A sheet of gamma-H4NI (1 layer thick) was studied in HISS, where its surface electron affinity (EA) equals 1.96 eV. Within HSE06, the (110) surface of LaMgB3O7 [Cmme, no. 67] (top layer a half-occupied layer of BO, then O, from the bulk band edges) is found to have a surface electron affinity (EA) of 2.79 eV. The (010) surface of BaAu2SiSe4 [I222] (ending in 2 Se over BaAu2Si, from the bulk band edges) was studied in HSE06, where its surface electron affinity (EA) equals 3.95 eV. The (102) surface of Cu4ZnFeGe2S8 [Amm2, no. 38] (top layer Cu2S2, then FeGeS2, from the bulk band edges) was studied in r2SCAN, where its surface electron affinity (EA) equals 4.43 eV. The (100) surface of Sn2IF3 [Cmcm] (ending in Sn2IF3 over Sn2IF3, from the bulk band edges) was studied in r2SCAN, where its surface electron affinity (EA) equals 2.67 eV. The (110) surface of TiS (titanium monosulfide) [I41md, no. 109] (film thickness 11.3 Å) was studied in PBEsol, where its surface electron affinity (EA) equals 3.21 eV. The (010) surface of SnGeO4 [Cmmm, no. 65] (top layer O, then SnGeO2, from the bulk band edges) was studied in HSE06, where its surface electron affinity (EA) equals 6.03 eV. Within PBEsol, the (010) surface of BiInO3 [Pna21] (11.3 Å film) is found to have a surface electron affinity (EA) of 3.21 eV.